Simulation summary

BeIn2Se4 in I-4 / r²SCAN+rVV10 / volume of the unit cell (14 atoms) 350.8 Å³
CoF2 in P42/mnm / PBE+U / volume of the unit cell (6 atoms) 72.31 Å³
CaV3O5 in Cmcm / r2SCAN / volume of the unit cell (Z = 4) 375.5 Å³ / volume per atom 10.43 Å³
FrLiTe in P4/nmm / HSE06 / volume of the unit cell (6 atoms) 219.2 Å³
PbBi in P4/mmm / PET-OMAD-S (machine-learned potential) / volume of the unit cell 60.41 Å³ / number of atoms in the cell 2
Ti2SnSb3 in Fmm2 / r2SCAN / volume of the unit cell (24 atoms) 520.8 Å³
NbPtGe in P63mc / SOGGA / volume of the unit cell 93.93 Å³ / number of atoms in the cell 6
Hf2ZrCN2 in I4/mmm / PBE / volume of the unit cell (Z = 2) 145.9 Å³